DFT results

According to r2SCAN+rVV10, Li2HgSnSe4 [I-42m] has a net magnetic moment of 0.00 μB per formula unit.
According to r2SCAN+U+rVV10, Br₃RbTi [P-1, no. 2] has a net magnetic moment of 0.00 μB per formula unit.
According to r2SCAN+U, MgMo₇Nb₈O₃₂ [Cm, no. 8] has a net magnetic moment of 2.00 μB per formula unit.
According to r²SCAN, CoO₆PbRu [P312, no. 149] has a net magnetic moment of 1.16 μB per formula unit.
According to r2SCAN+rVV10, AcBa₂NpS₆ [P2₁/c, no. 14] has a net magnetic moment of 0.00 μB per formula unit.
At the r2SCAN+rVV10 level, Cs2InGaF6 [Fm-3m] shows a net magnetic moment of 0.00 μB per formula unit.
At the r2SCAN+rVV10 level, CoSe₅Ta₂ [Cmcm, no. 63] shows a net magnetic moment of 0.86 μB per formula unit.
According to r²SCAN, B₈F₃₂Ga₇Ti [P1, no. 1] has a net magnetic moment of 0.00 μB per formula unit.
At the BLYP level, CrF₆Na [Fm-3m, no. 225] (remark: another spin order may be lower) shows a net magnetic moment of 1.00 μB per formula unit.
At the r²SCAN level, Ca₄Te₅Tl₂ [P-3m1, no. 164] shows a net magnetic moment of 0.00 μB per formula unit.
At the r²SCAN level, HfZr5Si4 [P4/m] shows a net magnetic moment of 0.00 μB per formula unit.
At the GGA-PBE level, Au₇Fe [Im-3m, no. 229] (remark: another spin order may be lower) shows a net magnetic moment of 3.25 μB per formula unit.